Calculated properties

Task: estimate the derived from perturbation theory for the dielectric response (r2SCAN) result for V2O5 (space group Pbcm, No. 57).
Answer: largest principal Born charge of V 8.28 e and largest principal refractive index 3.08